Simulation summary

| crystal | symmetry | theory | result |
|---|---|---|---|
| Pd<sub>3</sub>S<sub>2</sub> (palladium sulfide) | R32, No. 155 | r2SCAN | unit-cell volume (hexagonal axes, 15 atoms) 257.9 Å³ |
| ScZrCoSi | Amm2 | r2SCAN | unit-cell volume 139.1 Å³; number of formula units Z 2 |
| intermetallic Zr<sub>2</sub>Co<sub>2</sub>Ag | Immm, No. 71 | r2SCAN | unit-cell volume (Z = 2) 165.5 Å³; volume per atom 16.55 Å³ |
| intermetallic Sc<sub>4</sub>Rh<sub>2</sub>PdCu | R-3m, No. 166 | r2SCAN | unit-cell volume (hexagonal axes, Z = 3) 407.5 Å³ |